Calculated properties

Compound, Space group, System, Method, Remark, Result
KCmTe4, P4/nbm, -, r2SCAN+rVV10 shifted to the HSE06 gap, -, refractive index perpendicular to the c axis at 589 nm 4.37; refractive index along the c axis at 589 nm 2.55
LaNi2SnP, -, "(100) film, about 11 Å thick (on the ordered crystal's own axes), with Ce for the outermost La", DFT-PBEsol, -, average DOS within approximately ±0.2 eV of the Fermi level 1.250 states/eV per atom; spin polarisation of the electronic states near the Fermi level 43.22 %; maximum site-projected spin moment 0.560 Bohr magnetons
FeTiNbO6, P4_2nm, -, r2SCAN+U, -, closest Ti–O contact distance 1.96 Å; closest Nb–O contact distance 1.97 Å; closest Fe–O contact distance 2.01 Å
CaPt2Ge, Cmcm, -, DFT-r2SCAN, -, average Bader volume of Ca 12.3 Å3; average Bader volume of Pt 23.1 Å3; average Bader volume of Ge 14.2 Å3
TlAgAcBr5, C2/c, -, r2SCAN+rVV10, -, EFG Vzz (Tl) 9.74 ×10²¹ V/m²; (Vxx − Vyy)/Vzz at the Tl site 0.75; EFG Vzz (Ag) -4.57 ×10²¹ V/m²; (Vxx − Vyy)/Vzz at the Ag site 0.09; EFG Vzz (Ac) -13.2 ×10²¹ V/m²; (Vxx − Vyy)/Vzz at the Ac site 0.79
a-Sc0.7Zr0.3O1.65/GaN insulator-semiconductor interface, -, -, r2SCAN with hybrid band edges, a learned potential made the glass; this method failed a lab check: barrier for electrons, CBO (Sc0.7Zr0.3O1.65 relative to GaN) 1.584 eV
LaCoRuSi2, I-4m2, -, DFT-r2SCAN, -, lanthanum 5d density of states at the Fermi energy per eV per lanthanum atom 0.83; lanthanum 4f density of states at the Fermi energy per eV per lanthanum atom 0.077; cobalt 3d density of states at the Fermi energy per eV per cobalt atom 0.58; ruthenium 4d density of states at the Fermi energy per eV per ruthenium atom 0.44; silicon 3p density of states at the Fermi energy per eV per silicon atom 0.28
Nb5Al3, I4/mcm, -, DFT-r2SCAN, -, DOS at the Fermi level 0.55 per eV per atom
C10H16BrCuN4S2, C2/c, -, r2SCAN+rVV10, -, S quadrupolar coupling magnitude 37.0 MHz; highest S NQR frequency 19.3 MHz; EFG Vzz (Br) 16.6 ×10²¹ V/m²; (Vxx − Vyy)/Vzz at the Br site 0.23; Br quadrupolar coupling magnitude 124 MHz; highest Br NQR frequency 62.6 MHz
Ti5PtZn4, P4/mmm, -, DFT-r2SCAN, -, modulus of elasticity in shear 40.9 GPa; elastic modulus 111 GPa; Poisson's ratio ν 0.36; mass per unit volume 7.51 g/cm^3; B 130 GPa; universal anisotropy index A^U 9.5
TaN (10-10) [P-62m]/BaF2 (111) [Fm-3m] stack, -, -, r2SCAN+rVV10, -, shortest interatomic distance across the interface 2.06 Å; dipole-induced potential shift at the interface 1.57 eV
Sr4PdPt, P4/mmm, -, DFT-r2SCAN, -, plasma frequency 1.69 eV; √⟨v_F²⟩ 5.05 ×10⁵ m/s; ρ0 × λ 89.7 ×10⁻¹⁶ Ω m²; minimum unscreened plasma frequency 1.64 eV; largest principal value of ωp 1.72 eV; resistivity × MFP along the best axis 87.9 ×10⁻¹⁶ Ω m²
tetragonal triuranium silicide, -, -, DFT-r2SCAN, -, width of the hyperbolic region 0.00 eV; average interband contribution to Im(ε) in the 800–2500 nm range 85
NiPd3Si4, P21/m, -, DFT-r2SCAN, -, average on-site harmonic force constant for nickel 130 N/m; average on-site harmonic force constant for palladium 155 N/m; average on-site harmonic force constant for silicon 142 N/m
La3RhIrPtSn3, P-6, -, DFT-r2SCAN, -, "bare Drude plasma energy 2.90 eV; minimum principal-axis bare plasma energy ħω_p,min 2.65 eV; lowest plasmon energy 13.72 eV; solar-weighted absorptance of an optically thick sample 50 %; visible light transmittance of a 10 nm film 25 %; width of the hyperbolic region 0.00 eV"
Ag2HgGeSe4, I-42m, fixed K2HgGeSe4 cell, optB88-vdW, -, theoretical bandgap 0.0 eV
Y2OS2, P2_1/c, "Mg-on-Y substitution (MgY), 4e site at (0.08, 0.14, 0.32), most favorable growth conditions for the defect", r2SCAN with HSE06 band edges, further charges may be stable, E_form (EF at midgap) 0.54 eV
Ta11MoSi24, C2, (13-1) surface, DFT-r2SCAN, -, surface energy per unit area 2.3 J/m²
HfGe, Fm-3m, -, DFT-r2SCAN, -, maximum zone-centre vibrational frequency of the computational cell 221.7 1/cm; ν (Hill average) 0.302; isotropic aggregate VP 4.353 km/s; transverse sound velocity vt of the polycrystalline aggregate 2.318 km/s; Debye temperature from elastic constants 285.2 K
LiMgPtO4, Imma, -, DFT-r2SCAN, -, Curie temperature 116 K; T_ord (mean field) 157 K; paramagnetic Curie temperature θp 157 K; bandwidth of the spin-wave dispersion 153 meV
Nb (110) [Im-3m]/Pd7Se2 (001) [P2_1/c] stack, -, -, r2SCAN+rVV10, -, work of separation per unit area 4.07 J/m²; shortest interatomic distance across the interface 2.56 Å; contact potential difference Φ(Nb) − Φ(Pd7Se2) -0.23 eV
Th2SbN2, I4/mmm, -, DFT-r2SCAN, -, closest Th–N contact distance 2.33 Å; closest Th–Sb contact distance 3.68 Å
Ba2SrAlSi2, Ibam, -, DFT-r2SCAN, -, closest Al–Si contact distance 2.61 Å; closest Sr–Si contact distance 3.18 Å; closest Ba–Si contact distance 3.27 Å
MnCoGa, I4mm, "(1 0 0) surface plane, 7.4 Å thick layer", DFT-PBEsol, -, average nearest-neighbour interatomic distance 2.420 Å; extent of the slab's atomic coordinates along the surface normal 6.182 Å; min. internuclear distance 2.310 Å